ScAlSi2O7 in C2 / r2SCAN meta-GGA / volume of the conventional unit cell: 229.4 Å³ / number of atoms in the cell: 22
YZrNi2H6 in Amm2 / r2SCAN meta-GGA / volume of the conventional unit cell: 170.0 Å³ / number of atoms in the cell: 20
Sc5ZrAu4 in P4/mmm / r²SCAN+D3(BJ) / volume of the conventional unit cell: 198.7 Å³ / number of formula units Z: 1 / volume per atom: 19.87 Å³
Sr2SeTe in R-3m / DFT (PBEsol) / volume of the conventional unit cell (hexagonal axes, 12 atoms): 393.3 Å³